First-principles data

Q: What does DFT-HSE06 give for MnRh2Ga [Fm-3m] (+1.5% uniaxial strain along [001], other dimensions held)?
A: The lowest optical phonon at the zone centre (negative if imaginary) is 180.5 cm⁻¹.

Task: estimate the DFT-PBEsol result for CuAlBr4 [I-4].
Answer: lowest optical phonon at the zone centre (negative if imaginary) 42.91 cm⁻¹, mean electronic relative permittivity 3.681, long-wavelength refractive index (mean over directions) 1.919 and birefringence (extraordinary less ordinary index) 0.053

Q: What does DFT-HSE06 give for BaPtZn2Si [I4mm]?
A: The lowest optical phonon at the zone centre (negative if imaginary) is 84.23 cm⁻¹.

Q: What does DFT-r2SCAN give for CoPt5 [P4/mmm]?
A: The lowest optical phonon at the zone centre (negative if imaginary) is 53.18 cm⁻¹.

Q: What does PET-OMat-S (machine-learned potential) give for ordered Hf0.5Ti0.5Au [P4mm] (at 2.5 GPa)?
A: The lowest optical phonon at the zone centre (negative if imaginary) is 96.13 cm⁻¹.

Q: What does DFT-PBEsol give for ordered NiSn1.25Ge0.75 [P-43m] (+2.4% uniaxial strain along [001], other dimensions held)?
A: The lowest optical phonon at the zone centre (negative if imaginary) is 52.83 cm⁻¹.

Task: estimate the DFT-r2SCAN result for MgCdSn2P2As2 [P1] (+1.5% uniaxial strain along [100]).
Answer: lowest optical phonon at the zone centre (negative if imaginary) 61.79 cm⁻¹

Q: What does r²SCAN+rVV10 give for SnGe2Br6 [C2/m] (remark: doubtful)?
A: The lowest optical phonon at the zone centre (negative if imaginary) is -41.01 cm⁻¹.

Q: What does MACE-MPA-0 (machine-learned potential) give for Hf4WCN4 [I4mm]?
A: The lowest optical phonon at the zone centre (negative if imaginary) is 60.13 cm⁻¹.

Task: estimate the DFT-PBEsol result for MgHg4Se2Te3 [I-4m2].
Answer: lowest optical phonon at the zone centre (negative if imaginary) 17.59 cm⁻¹

Task: estimate the r²SCAN+D3(BJ) result for Al2GaAs3 [R3].
Answer: lowest optical phonon at the zone centre (negative if imaginary) 69.50 cm⁻¹, mean electronic relative permittivity 9.015 and long-wavelength refractive index (mean over directions) 3.002

Task: estimate the SevenNet-0 (machine-learned potential) result for GaAl5SbAs5 [P3m1] (-1.5% biaxial strain in the (0001) plane).
Answer: lowest optical phonon at the zone centre (negative if imaginary) 34.39 cm⁻¹

Task: estimate the DFT-PBEsol result for Cd3Zn2Se3STe [Cm] (+2% uniaxial strain along [010], other dimensions held).
Answer: lowest optical phonon at the zone centre (negative if imaginary) 33.41 cm⁻¹

Task: estimate the DFT-PBEsol result for ZnSe [P63mc].
Answer: lowest optical phonon at the zone centre (negative if imaginary) 20.91 cm⁻¹

Task: estimate the DFT-r2SCAN result for LuSc3GaN5 [R3m].
Answer: lowest optical phonon at the zone centre (negative if imaginary) 80.47 cm⁻¹

Q: What does DFT-r2SCAN give for Ir2CoNi [C2/m] (+1.5% uniaxial strain along [100], other dimensions held)?
A: The lowest optical phonon at the zone centre (negative if imaginary) is 106.7 cm⁻¹.

Q: What does DFT-PBEsol give for MgScCu4 [F-43m] (-2% uniaxial strain along [111])?
A: The lowest optical phonon at the zone centre (negative if imaginary) is 116.5 cm⁻¹.

Task: estimate the DFT-PBEsol result for Ca3GaO [Pm-3m] (-0.8% biaxial strain in the (001) plane) (remark: doubtful).
Answer: lowest optical phonon at the zone centre (negative if imaginary) 108.3 cm⁻¹

Q: What does PET-OMat-S (machine-learned potential) give for Au5Zn4Si [P4/mmm]?
A: The lowest optical phonon at the zone centre (negative if imaginary) is 25.92 cm⁻¹.

Task: estimate the DFT (LDA) result for YZn2Al2 [I4/mmm].
Answer: lowest optical phonon at the zone centre (negative if imaginary) 102.8 cm⁻¹

Task: estimate the DFT-PBEsol result for Mg2HgO3 [Cmcm].
Answer: lowest optical phonon at the zone centre (negative if imaginary) 34.94 cm⁻¹

Task: estimate the DFT-r2SCAN result for Ta5W [P-3m1] (at 4 GPa).
Answer: lowest optical phonon at the zone centre (negative if imaginary) 105.4 cm⁻¹

Q: What does PET-OMAD-S+D3(BJ) (machine-learned potential) give for ordered GaP0.8As0.2 [I-4m2]?
A: The lowest optical phonon at the zone centre (negative if imaginary) is 64.73 cm⁻¹, the mean lattice thermal conductivity at 300 K is 36.75 W/(m K), the lattice thermal conductivity across the c axis at 300 K is 42.08 W/(m K) and the mean lattice thermal conductivity at 300 K with a single isotope of each element is 37.99 W/(m K).

Task: estimate the rVV10 result for GaBrI2 [Cm].
Answer: lowest optical phonon at the zone centre (negative if imaginary) 34.37 cm⁻¹